Formula	Symmetry	Functional	Result
SeTeZn2	R3m, No. 160	Stillinger-Weber (force field)	cell volume V (hexagonal axes) 307.6 Å³; number of formula units Z 3
AgGaW	P4/nmm, No. 129	hybrid DFT (HSE06)	volume of the unit cell (6 atoms) 97.63 Å³